DFT results

MoPt3Se8 [C2/m]; r2SCAN+rVV10; cell volume (24 atoms) 511.0 Å³
Hf2Ga [I4/mcm]; DFT-PBE; unit-cell volume (12 atoms) 238.7 Å³